crystal & space group & theory & energy above hull [meV/atom] & cohesive energy [eV/atom] & density [g/cm³] \\
\hline
Na$_{6}$HCl$_{5}$ & C2/m & DFT-r2SCAN & 21 & 3.05 & 2.08 \\